First-principles data

crystal  symmetry  method  result
V5Mo4Pd  P4/mmm  r2SCAN  magnetic moment at the Pd site 0.11 Bohr magnetons
Ti2Co3Pt3  Pmmm  r2SCAN  magnetic moment at the Ti site -0.52 Bohr magnetons
SrPu(BO3)2  R-3  r2SCAN+U  magnetic moment at the Pu site 3.60 Bohr magnetons
Rh2Pd3  R-3m  r2SCAN  magnetic moment at the Rh site 0.15 Bohr magnetons
WFe5Pt6  Cmmm  r2SCAN  magnetic moment at the W site -0.62 Bohr magnetons
Sc2HfAl3  Imma  r2SCAN  magnetic moment at the Hf site 0.06 Bohr magnetons
RbPuSeS  R3m  r2SCAN+rVV10  magnetic moment at the Pu site 4.77 Bohr magnetons; magnetic moment at the Se site -0.07 Bohr magnetons; magnetic moment at the S site -0.06 Bohr magnetons
NiAsO4  I41md  r2SCAN+U  magnetic moment at the Ni site 1.16 Bohr magnetons
Na2TlCdF8  Pmmm  r2SCAN  magnetic moment at the Cd site 0.09 Bohr magnetons
BaGd2CrO5  Immm  r2SCAN+U  magnetic moment at the Ba site 0.07 Bohr magnetons; magnetic moment at the Gd site 6.91 Bohr magnetons; magnetic moment at the Cr site -2.26 Bohr magnetons
C12H14Cl4CuF2N2  P2_1/c  r2SCAN+rVV10  magnetic moment at the Cu site 0.58 Bohr magnetons
La3Fe2Al3  C2/m  r2SCAN  magnetic moment at the Fe site 2.30 Bohr magnetons
C26H20MnN10O4S2  P-1  r2SCAN+rVV10  magnetic moment at the Mn site 4.13 Bohr magnetons
NaGeVSe3  P2_1/m  r2SCAN+rVV10  magnetic moment at the V site 1.87 Bohr magnetons
FePt7Cu4  C2/m  r2SCAN  magnetic moment at the Fe site 3.51 Bohr magnetons
K5(CN2)3  Im-3m  r2SCAN  magnetic moment at the N site 0.07 Bohr magnetons